Computed values

InHfIr2 (I4/mmm); DFT-r2SCAN; density of states within about 0.4 eV of the Fermi level 0.223 states/eV per atom; highest zone-centre vibration of the computed cell 187.2 cm⁻¹
TaIrCu3Ni (R3m); DFT-r2SCAN; calculated band gap 0.00 eV
Y3Rh7P4 (C2/m); DFT-r2SCAN; elastic constant (C44) 75.4 GPa; elastic constant (C55) 80.4 GPa; elastic constant (C66) 103 GPa; elastic constant (C15) -12.7 GPa; elastic constant (C25) 10.7 GPa; elastic constant (C35) 20.3 GPa
SrLa3MgIn3 (R3m); DFT-r2SCAN; formation energy -0.51 eV per atom
AgAlS2 (P63/mmc); DFT-PBEsol; formation energy -0.74 eV per atom
Li3CdGa (P21/m); DFT-r2SCAN; interband ε2 (0.5 eV) 35; interband ε2 (0.75 eV) 32; interband ε2 (1 eV) 21; interband ε2 (1.25 eV) 15; interband ε2 (1.5 eV) 13; interband ε2 (2 eV) 15
ZnGeAs2 (R3m); DFT-r2SCAN; resistivity times mean free path along worst axis 122 ×10⁻¹⁶ Ω m²
amorphous Ge28Sb17Se55 (at.%); r2SCAN+rVV10 (remark: a learned potential made the glass); density 4.88 g/cm³